DFT results

- 1T-NbTe2 (P-3m1): optB88-vdW volume of the conventional unit cell 84.91 Å³, number of formula units Z 1
- In<sub>2</sub>B<sub>2</sub>AsBi<sub>3</sub> (C2): HSE06 unit cell volume (16 atoms) 410.2 Å³
- YRu<sub>3</sub>B<sub>2</sub> (yttrium ruthenium boride) (P6/mmm): r2SCAN volume of the conventional unit cell (Z = 1) 78.42 Å³, volume per atom 13.07 Å³
- ScNi<sub>2</sub>Si<sub>3</sub> (scandium nickel silicide) (I4/mmm): PET-OMat-S (machine-learned potential) volume of the unit cell 341.5 Å³, number of atoms in the cell 24, volume per atom 14.23 Å³
- intermetallic Ta<sub>2</sub>NbAu<sub>6</sub>Ga<sub>3</sub> (Cmmm): PBEsol unit cell volume 402.4 Å³, number of atoms in the cell 24, volume per atom 16.77 Å³
- CsBiBe<sub>2</sub>Cl<sub>8</sub> (cesium bismuth beryllium chloride) (R-3): r2SCAN+rVV10 volume of the unit cell (hexagonal axes) 921.2 Å³, number of atoms in the cell 36
- YAu<sub>2</sub>Si<sub>2</sub> (yttrium gold silicide) (I4/mmm): PBEsol conventional cell volume 179.9 Å³, number of formula units Z 2
- Fe<sub>5</sub>Ge<sub>2</sub> (iron germanide) (C2/m): r2SCAN volume of the conventional unit cell (14 atoms) 174.9 Å³, volume per atom 12.49 Å³
- Zr3C2P (P63/mmc): revTPSS unit cell volume 176.7 Å³, number of formula units Z 2
- NaOH (R3m): PBEsol volume of the conventional unit cell (hexagonal axes, Z = 3) 89.84 Å³
- intermetallic RaAg<sub>2</sub>Au<sub>4</sub> (C2/m): r2SCAN conventional cell volume 659.7 Å³, number of atoms in the cell 28
- Na4AuIBrCl (P2/m): LDA conventional cell volume 196.9 Å³, number of formula units Z 1